First-principles data

| Compound | Symmetry | Method | Result |
|---|---|---|---|
| BaRu2O8 | #12 | r²SCAN | unit cell volume (Z = 2) 360.3 Å³ |
| Rb2Ge2Se5 | #14 | PBEsol | unit cell volume (72 atoms) 2459 Å³ |
| Bi2Fe2Al2O9 | #55 | r2SCAN+U | cell volume 389.7 Å³; number of atoms in the cell 30; volume per atom 12.99 Å³ |
| MnRuZn4 | #123 | PBEsol | conventional cell volume 79.24 Å³; number of formula units Z 1 |
| LiCuAl2Se4 | #17 | r2SCAN+rVV10 | conventional cell volume (Z = 2) 351.4 Å³ |
| CuReO4 | #13 | r²SCAN | unit cell volume (Z = 2) 130.7 Å³ |
| Ca2CdO3 | #164 | PBEsol | cell volume V 80.20 Å³; number of formula units Z 1 |
| Zn2SeTe | #156 | MACE-MPA-0 (machine-learned potential) | unit cell volume 106.9 Å³; number of atoms in the cell 4 |
| Ti3C2N | #139 | r2SCAN+rVV10+SOC | cell volume V 118.2 Å³; number of atoms in the cell 12; volume per atom 9.848 Å³ |
| C12H8Cl2FeO4S8 | #2 | r2SCAN+rVV10 | unit cell volume 976.5 Å³; number of atoms in the cell 70 |
| BaCd2Ge2 | I4/mmm | BEEF-vdW | conventional cell volume 266.7 Å³; number of atoms in the cell 10 |
| Sr2OIBr | #46 | rev-vdW-DF2 | unit cell volume 589.6 Å³; number of atoms in the cell 20; volume per atom 29.48 Å³ |
| scheelite-type PbWO4 | I41/a | PBE | volume of the unit cell (24 atoms) 376.3 Å³ |
| NiSe | #129 | PBE+D3(BJ) | volume of the unit cell (Z = 2) 66.71 Å³ |
| Ba3Sr2CaO6 | #5 | HSE06 | cell volume 446.7 Å³; number of formula units Z 2; volume per atom 18.61 Å³ |
| Fe2PtB2 | #63 | PBE | conventional cell volume (40 atoms) 395.6 Å³; volume per atom 9.890 Å³ |